First-principles data

- Ag$_2$HgSiTeSe$_3$ in Cm: r²SCAN+rVV10 minimum site-exchange energy of two unlike atoms 0.01 eV
- Mn$_5$Pt$_6$Sb$_5$ in I$\bar{4}$, elements: metals: r2SCAN minimum site-exchange energy of two unlike atoms 0.52 eV
- KAg$_2$SbS$_4$ in I$\bar{4}$2m: HSE06 minimum site-exchange energy of two unlike atoms 0.96 eV
- RuAsTe in P2$_1$/c, elements: metals: r2SCAN minimum site-exchange energy of two unlike atoms 0.60 eV